Calculated properties

Q: What does r2SCAN meta-GGA give for tetragonal IrCoLaP2 (space group #119)?
A: The bulk modulus is 120 GPa.